According to r2SCAN meta-GGA, CaAl2F8 in C2/c has a computed band gap of 8.39 eV.
At the r²SCAN+rVV10 level, GeAs₂Te₄ in Pnma shows an electron m* (∥ b) of 0.25 m_e, a m_e* along c of 0.47 m_e and an effective mass of electrons along the crystallographic a axis of 0.51 m_e.
According to r²SCAN+U, CdMn₂UO₆ in Ibca has a site magnetic moment (max.) of 4.16 μ_B, a saturation magnetization of 0.00 T and an energy change from FM to the most stable non-FM ordering of -6 meV per magnetic atom.
According to r2SCAN meta-GGA, Ba₂Cu₂AlF₁₁ in P3₂ has an n-type DOS effective mass of 23 m_e, a conduction band effective density of states N_c at 300 K of 2.7e+21 per cm³, an E(next same-spin CB) − E(lowest CB) of 0.07 eV, a ΔE from CBM to opposite-spin CBM of 0.00 eV, a valence band DOS mass of 23 m_e and a N_V (300 K) of 2.7e+21 per cm³.
At the r²SCAN+rVV10 level, the (01-12) surface of delafossite CuScO2 in R-3m shows a surface energy of 1.03 J m-2.
According to HSE06 hybrid DFT, Ca2MnNb2O8 in C2/c has an optical dielectric constant of 4.10, an index of refraction (n) of 2.03, an optical birefringence of 0.108, an optical reflectivity at photon energies below E_g of 0.115 and an electronic polarisability of 19.8 Å³ per formula unit.
According to r²SCAN+rVV10, cotunnite-type BaBrCl has a computed minimum direct band gap of 4.89 eV.
According to HSE06 hybrid DFT, Rh₅Cd in P4/mmm (+2.4% [110] uniaxial strain) has an electronic density of states near the Fermi level (within about 0.2 eV) of 0.861 states/eV per atom, a strain-induced change in total energy of 6.111 meV per atom and a stress along the uniaxial loading direction (positive for tension) of 5.763 GPa.
According to r2SCAN meta-GGA, Li₄Cu₂SbAsS₈(100) in P-4 has a surface energy of 0.51 J m-2.
At the r²SCAN with HSE06 band edges level, the NiSi/Si (111) interface, with Te segregation (remark: this method failed its lab check) shows a Schottky barrier Φ_n of 0.47 eV and a Schottky barrier Φ_p of 0.64 eV.
At the r2SCAN meta-GGA level, Mo₃Cr₃Ge₂ in Pmm2 shows a bulk elastic modulus of 165 GPa.
According to HSE06 hybrid DFT, Hf₂ZrN₄ in Pnma has a computed minimum direct band gap of 0.54 eV.
At the r2SCAN meta-GGA level, Ba₂Au₅Ga₅ in Amm2 shows an unscreened Drude plasma energy of 3.19 eV, a lowest of the three principal unscreened plasma energies of 3.03 eV, a lowest volume plasmon energy E_p of 11.22 eV, a localized surface plasmon resonance quality factor −ε_1/ε_2 at 633 nm of 0.16, a solar absorptance α_s (opaque) of 39 % and a visible light transmission (VLT) through a 10 nm film of 20 %.
At the r2SCAN meta-GGA level, Sc2ZrIr3 in P4/mmm shows a Re(ε) at 633 nm of -4.8 and an imaginary dielectric function ε_2(633 nm) of 17.
According to HSE06 hybrid DFT, C₉H₈N₂O₇ in Fdd2 has a computed band gap of 5.98 eV.
At the r2SCAN meta-GGA level, Zr₈Ga₄CN₃ in P-3m1 shows a Zr 4d PDOS at E_F (states/eV/Zr atom) of 0.51, a Ga 4s PDOS at E_F (states/eV/Ga atom) of 0.011, a Ga 4p PDOS at E_F (states/eV/Ga atom) of 0.17, a C 2p PDOS at E_F (states/eV/C atom) of 0.034 and a N 2p PDOS at E_F (states/eV/N atom) of 0.039.